According to r2SCAN, LaCrC2 in Cc has a magnetic moment of 0.00 μB per formula unit.
According to r2SCAN+rVV10, Sn2SiS4 in P2/c has a magnetic moment of 0.00 μB per formula unit.